Simulation summary

TiRuSi (space group Pnma) | r2SCAN | molar heat capacity at constant volume at 50 K: 10.8 J/(mol K) | molar heat capacity at constant volume at 100 K: 33.0 J/(mol K) | molar heat capacity at constant volume at 200 K: 57.0 J/(mol K) | molar heat capacity at constant volume at 298 K: 65.4 J/(mol K) | molar heat capacity at constant volume at 600 K: 72.3 J/(mol K) | molar heat capacity at constant volume at 1000 K: 73.8 J/(mol K)
TiNiB (space group Cmcm) | r2SCAN, quasi-harmonic to first order, at constant pressure, with the electrons' part, if any | r2SCAN-calculated heat capacity Cp at 300 K: 60.0 J/(mol K)
Sr$_8$Mg (space group I4/mmm) | r2SCAN | convex hull distance ΔE$_{hull}$: 37 meV/atom | E$_{coh}$ per atom: 1.77 eV atom⁻¹ | density of states at the Fermi energy: 0.78 per eV per atom | band-structure Sommerfeld coefficient γ$_{band}$: 16.56 mJ/(mol K²) | ρ: 2.59 g/cm3
GeSiO$_4$ (space group C222$_1$) | PET-OMAD-S (machine-learned potential) | direction-averaged CLTE at 300 K: 14.53 ppm/°C | mean Gruneisen parameter ⟨γ⟩ (300 K): 0.381 | isobaric heat capacity at 300 K: 99.42 J/(mol K) | entropy at 298.15 K: 106.56 J/(mol K)